Simulation summary

formula	space group	system	method	result
CaHfO3 (calcium hafnate)	No. 74	-	r2SCAN shifted to the HSE06 gap	refractive index along the a axis at 589 nm 1.98; refractive index at 589 nm for light polarized along b 1.99; refractive index n_c at 589 nm 2.00
PdNa4P2S8	No. 2	-	DFT (r2SCAN)	closest P–S contact distance 2.02 angstrom; closest Pd–S contact distance 2.34 angstrom; closest Na–S contact distance 2.82 angstrom
TaBiCa2O6	No. 148	-	r2SCAN+D3(BJ)-ATM	ε_s 95
wurtzite-derived beryllium silicon nitride	-	N antisite on the Si site	r2SCAN with HSE06 band edges	emission linewidth at 300 K for hole capture by the -1 charge state 0.75 eV
Mn5Sr5O13	No. 83	-	derived from displacements and Berry phases for the dielectric response (r2SCAN+U)	lowest polar transverse optical phonon frequency ω_TO 94 cm⁻¹
PtCoMgSc	No. 216	-	DFT (r2SCAN)	density of electronic states at ε_F 0.35 per eV per atom
Al2Ba3Si2	No. 71	-	DFT (r2SCAN)	superconducting transition temperature for μ* = 0.10 0.15 K; superconducting transition temperature for μ* = 0.16 0.00 K
UHO	F-43m	-	DFT (r2SCAN)	density of states at the Fermi energy including spin-orbit interaction 0.59 per eV per atom
Co2Fe8Ge	No. 12	-	r2SCAN+SOC	orbital moment μ_L of Co for b-axis magnetisation 0.075 μB
Al12Re	No. 204	-	DFT (r2SCAN)	number of 5d electrons per rhenium atom in filled states 6.5; centroid of the occupied Re 5d PDOS (E_F = 0) -2.86 eV; number of 3p electrons per aluminum atom in filled states 2.1; centroid of the occupied Al 3p PDOS (E_F = 0) -4.18 eV
Bi2ZnK4	No. 20	-	hybrid DFT (HSE06)	calculated smallest direct band-gap energy E_g,dir 0.98 eV; calculated energy gap including spin-orbit interaction 0.56 eV; calculated direct band gap with SOC 0.56 eV
Ni9HfGe2	No. 123	-	DFT (r2SCAN)	bulk modulus B 208 GPa